{"compound": "tetragonal Pt2Si", "method": "r2SCAN", "pressure derivative of the highest mode frequency [cm-1/GPa]": 3.6, "Grueneisen coefficient of the highest-lying vibrational mode": 2.46, "smallest Gruneisen parameter of phonon modes at 50 cm-1 and above": 1.95, "bulk modulus (K) [GPa]": 225}
{"compound": "AlCuSSe", "space_group": "Cc, #9", "method": "r2SCAN", "pressure derivative of the highest mode frequency [cm-1/GPa]": 8.1, "Grueneisen coefficient of the highest-lying vibrational mode": 1.50, "smallest Gruneisen parameter of phonon modes at 50 cm-1 and above": -0.5, "bulk modulus (K) [GPa]": 80}
{"compound": "AlCoFeO4", "space_group": "P4_122, #91", "method": "r²SCAN+U", "pressure derivative of the highest mode frequency [cm-1/GPa]": 4.5, "Grueneisen coefficient of the highest-lying vibrational mode": 1.22, "smallest Gruneisen parameter of phonon modes at 50 cm-1 and above": -0.7, "bulk modulus (K) [GPa]": 197}
{"compound": "Cu2FeS4Sn", "space_group": "I-42m, #121", "method": "r2SCAN", "pressure derivative of the highest mode frequency [cm-1/GPa]": 6.4, "Grueneisen coefficient of the highest-lying vibrational mode": 1.46, "smallest Gruneisen parameter of phonon modes at 50 cm-1 and above": -0.8, "bulk modulus (K) [GPa]": 76}